Simulation summary

Within HSE06 + SOC, BiInTe3 (space group P21/m) is found to have a thermopower of the undoped material at room temperature assuming DOS-proportional scattering of -323 μV K⁻¹, a thermopower of the undoped material at 600 K assuming DOS-proportional scattering of -226 μV K⁻¹ and a thermopower of the undoped material at 900 K assuming DOS-proportional scattering of -173 μV K⁻¹. CaLa2InN (space group P4/mmm) was studied in r2SCAN+rVV10, where its interband ε_2 at 3 eV equals 8.6 and its interband ε_2 at 5 eV equals 9.6. Within r2SCAN+U, FeSnF6 (space group C2/m) is found to have a Fe-site μ_spin magnitude (incl. SOC) of 3.47 Bohr magnetons. A self-trapped electron in beta-PtO2 (space group Pnnm) was studied in r²SCAN (remark: no self-trapped carrier was found), where its self-trapping energy equals 0.00 eV. Within HSE06 with r2SCAN's spin-orbit shift, BN/BiI3 bilayer is found to have a calculated E_g(BiI3) of 2.16 eV and a calculated E_g(BN) of 5.65 eV. Within r2SCAN + SOC, ZnInGeAs3 (space group Cm) (remark: The undoped crystal's own electrons and holes change the coefficient by 10 μV/K or more up to 10¹⁹ per cm³ at 300 K, up to 10¹⁹ at 600 K and up to 10²⁰ at 900 K, and the second set's often at heavier doping and lower temperature too. Those values, of which some even have their sign reversed, hang on the gap, and on giving electrons and holes the same relaxation time. r2SCAN usually makes a gap too narrow. HSE06 gives these bands a gap of 0.25 eV) is found to have a σ/τ at zero doping and T = 300 K of 0.52 ×10¹⁸ per Ω m s, a σ/τ at zero doping and T = 600 K of 2.0 ×10¹⁸ per Ω m s and a σ/τ at zero doping and T = 900 K of 4.6 ×10¹⁸ per Ω m s. Mg3Sc2Fe (space group P4/mmm) was studied in HSE (remark: without LO-TO splitting), where its maximum zone-center phonon frequency (no LO-TO splitting) equals 299 1/cm. Within r2SCAN+rVV10, C20H36N4O10 (space group P-1) is found to have an electron DOS effective mass of 5.7 m_0, a conduction-band effective DOS at room temperature of 3.4e+20 cm^-3, an energy distance from the lowest conduction band to the next of 0.00 eV, a m*_DOS,h of 16 m_0, an effective density of states in the valence band at room temperature of 1.6e+21 cm^-3 and a splitting of the top two valence bands of 0.00 eV. Within GGA-PBEsol, the (110) surface plane of Ni3Cu (space group P4/mmm) (5.2 Å film) is found to have an average DOS within approximately ±0.2 eV of the Fermi level of 1.603 states/eV per atom, a near-E_F spin polarization of -76.63 % and a maximum atom-resolved spin moment of 0.781 Bohr magnetons. Within r²SCAN, Sr3Ir2As4 (space group C2/m) is found to have a N(E_F) with SOC of 0.39 per eV per atom. TaNiAu (space group C2/m) was studied in r²SCAN, where its N(E_F) with SOC equals 0.57 per eV per atom. Sr3ZnGa3 (space group C2/m) was studied in r²SCAN, where its Sr 4d contribution to N(E_F) in states per eV per Sr atom equals 0.55, its Zn 3d contribution to N(E_F) in states per eV per Zn atom equals 0.012, its Ga 4s contribution to N(E_F) in states per eV per Ga atom equals 0.021 and its Ga 4p contribution to N(E_F) in states per eV per Ga atom equals 0.80. Ir4Bi4Se3S (space group R3) was studied in PET-MAD-S 1.6 (machine-learned potential), where its polycrystalline transverse sound velocity equals 2.457 km/s and its Debye temperature from elastic constants equals 294.6 K. CsNpPuO6 (space group C2/m) was studied in r²SCAN, where its volume equals 19.0 Å^3/atom. Within r²SCAN, LiPt4PdSb (space group P4/mmm) is found to have a volume of 16.5 Å^3/atom. Within LAK, PtMn (space group Pm-3m) (remark: not the ground state) is found to have a net magnetization of 2.34 μ_B/atom.